{"compound": "CdSiN2", "space_group": "R3m", "method": "PET-OMat-S (machine-learned potential)", "volume of the conventional unit cell (hexagonal axes) [Å³]": 150.3, "number of atoms in the cell": 12, "volume per atom [Å³]": 12.53}
{"compound": "ScGaAl2P4", "space_group": "P4/mmm", "method": "r2SCAN meta-GGA", "volume of the conventional unit cell [Å³]": 136.3, "number of atoms in the cell": 8}
{"compound": "Sr2BiF2", "space_group": "I4/mmm", "method": "r²SCAN+rVV10", "volume of the conventional unit cell [Å³]": 234.0, "number of formula units Z": 2}
{"compound": "LiAl(SeO3)2", "space_group": "P3", "method": "r2SCAN meta-GGA", "volume of the conventional unit cell (10 atoms) [Å³]": 124.9, "volume per atom [Å³]": 12.49}
{"compound": "YInN2", "space_group": "R-3m", "method": "r2SCAN meta-GGA", "volume of the conventional unit cell (hexagonal axes, Z = 3) [Å³]": 163.0}
{"compound": "rock-salt NbC", "space_group": "Fm-3m", "method": "GGA-PBEsol", "volume of the conventional unit cell (8 atoms) [Å³]": 87.81, "volume per atom [Å³]": 10.98}
{"compound": "MgTe", "space_group": "Fm-3m", "method": "DFT-LDA", "volume of the conventional unit cell (Z = 4) [Å³]": 199.7}
{"compound": "LaNiGe2", "space_group": "Cmcm", "method": "r²SCAN+rVV10", "volume of the conventional unit cell (16 atoms) [Å³]": 305.5}
{"compound": "ZrCrN2", "space_group": "P-6m2", "method": "MACE-MPA-0 (machine-learned potential)", "volume of the conventional unit cell (Z = 1) [Å³]": 41.02}
{"compound": "BaGeV2O8", "space_group": "P-3m1", "method": "r2SCAN meta-GGA", "volume of the conventional unit cell [Å³]": 181.0, "number of atoms in the cell": 12}
{"compound": "NaGdCu6O8", "space_group": "Pm-3", "method": "r²SCAN+U", "volume of the conventional unit cell [Å³]": 171.5, "number of atoms in the cell": 16}
{"compound": "TiSi (titanium monosilicide)", "space_group": "Pm-3m", "method": "DFT-LDA", "volume of the conventional unit cell [Å³]": 28.42, "number of atoms in the cell": 2}